Calculated properties

| formula | theory | remark | Allen-Feldman thermal conductivity (600 K) [W/(m K)] |
|---|---|---|---|
| tantalum silicon aluminum titanium oxide glass (Ta0.53Si0.21Al0.13Ti0.13O2.2) | r2SCAN+rVV10 | a learned potential made the glass; this method failed its lab check; its conductivities tend to be low | 0.833 |